First-principles data

Tl3Ce2PaS6 (C2/m) was studied in r2SCAN+rVV10, where its volume of the unit cell (24 atoms) equals 667.7 Å³. Within DFT (r2SCAN), AlB2-type MgB₂ (P6/mmm, No. 191) is found to have a volume of the unit cell (3 atoms) of 28.65 Å³. SnPb₂Si₁₃ (P4̄2m, No. 111) was studied in SG4, where its volume of the unit cell equals 360.7 Å³, its number of formula units Z equals 1 and its volume per atom equals 22.54 Å³. Sb₂PI (P3m1, No. 156) was studied in PBE+D3(BJ), where its volume of the unit cell equals 330.0 Å³, its number of atoms in the cell equals 12 and its volume per atom equals 27.50 Å³. Within DFT (r2SCAN), ordered Cs₂Te₀.₅S₂.₅ (P1, No. 1) is found to have a volume of the unit cell of 725.2 Å³ and a number of atoms in the cell of 20. Within r2SCAN+rVV10, Al₃PAsSb (P3m1, No. 156) is found to have a volume of the unit cell (Z = 1) of 143.8 Å³. BaRuSbO6 (P312) was studied in DFT (LDA), where its volume of the unit cell equals 133.2 Å³ and its number of formula units Z equals 1. Within MACE-MPA-0 (machine-learned potential), Ta₂HfSi₆ (C222, No. 21) is found to have a volume of the unit cell of 269.3 Å³ and a number of atoms in the cell of 18.